- intermetallic Pt5Cu (P4/mmm): HSE06 unit-cell volume 87.71 Å³, number of atoms in the cell 6
- cobalt iridium selenide CoIr2Se4 (Fd-3m): r2SCAN unit-cell volume (Z = 8) 1120 Å³, volume per atom 20.00 Å³
- PF5 (pentafluorophosphorane) (P6_3/mmc): optB88-vdW unit-cell volume (12 atoms) 139.1 Å³, volume per atom 11.59 Å³
- Mn3P2 (trimanganese diphosphide) (R32): r2SCAN unit-cell volume (hexagonal axes, Z = 3) 268.5 Å³
- Hg5ZnSTe5 (P3m1): HSE06 unit-cell volume (Z = 1) 392.3 Å³
- NaLiTlPO4 (I-4): r2SCAN unit-cell volume (16 atoms) 210.6 Å³
- KPF6 (potassium hexafluorophosphate) (Fm-3m): r2SCAN unit-cell volume 614.1 Å³, number of atoms in the cell 32
- rubidium platinum zinc oxide Rb4PtZnO2 (C2/m): r2SCAN+rVV10 unit-cell volume 419.8 Å³, number of formula units Z 2
- intermetallic AuIn2 (C2/c): HSE06 unit-cell volume 267.1 Å³, number of formula units Z 4, volume per atom 22.26 Å³
- Ru2NiCu2Al5 (Cm): r2SCAN unit-cell volume 284.5 Å³, number of atoms in the cell 20
- fluorite-type platinum dialuminide: PBE unit-cell volume (Z = 4) 210.1 Å³
- cerium palladium selenide CePd3Se4 (Pm-3n): r2SCAN+rVV10 unit-cell volume 344.8 Å³, number of atoms in the cell 16
- Ta2Co3Cu (R-3m): PBEsol unit-cell volume (hexagonal axes, Z = 3) 223.9 Å³
- C15 LaIr2: r2SCAN unit-cell volume (24 atoms) 456.2 Å³
- cubic Laves phase SrPd2: PBEsol unit-cell volume (24 atoms) 470.5 Å³
- Mg2Zn4S5Te (P3): LDA unit-cell volume (Z = 1) 249.6 Å³, volume per atom 20.80 Å³
- intermetallic LaPt2Al3 (P6/mmm): HSE06 unit-cell volume 111.1 Å³, number of atoms in the cell 6, volume per atom 18.51 Å³
- titanium molybdenum nitride TiMoN2 (P-6m2): PBEsol unit-cell volume (4 atoms) 44.56 Å³
- hafnium titanium nitride Hf2Ti2N (Cmmm): PBEsol unit-cell volume 161.7 Å³, number of atoms in the cell 10
- barium zinc antimonide BaZn2Sb2 (Pnma): r2SCAN+rVV10 unit-cell volume (Z = 4) 547.6 Å³
- InP (indium monophosphide) (P6_3/mmc): LDA unit-cell volume 80.96 Å³, number of formula units Z 2
- ordered TiGa0.75Al0.25 (Pmm2): PET-OMat-S (machine-learned potential) unit-cell volume (8 atoms) 130.2 Å³
- intermetallic BaZn (Pm-3m): r2SCAN+SOC unit-cell volume (2 atoms) 68.02 Å³
- In3Ga2AsSb4 (R3m): MACE-MPA-0 (machine-learned potential) unit-cell volume (hexagonal axes) 974.1 Å³, number of formula units Z 3
- TaVSi4 (F222): PET-OMat-S (machine-learned potential) unit-cell volume (24 atoms) 333.1 Å³, volume per atom 13.88 Å³
- zirconium titanium telluride Zr27TiTe26 (P-6m2): r2SCAN unit-cell volume 1311 Å³, number of formula units Z 1
- PbO (plumbous oxide) (P6_3mc): r2SCAN+rVV10+SOC unit-cell volume 167.0 Å³, number of atoms in the cell 8, volume per atom 20.88 Å³
- gold zinc germanide AuZn2Ge (P6_3/mmc): HSE06 unit-cell volume (Z = 2) 142.5 Å³
- Cs2MoCl4Br2 (I4/mmm): HSE06 unit-cell volume (Z = 2) 622.9 Å³
- Al2AsP (I-42d): r2SCAN+rVV10 unit-cell volume 344.6 Å³, number of formula units Z 4
- tin zirconium oxide SnZrO3 (P4mm): r2SCAN unit-cell volume (Z = 1) 72.41 Å³
- TbPd2Ga (Pnma): r2SCAN unit-cell volume (Z = 4) 291.4 Å³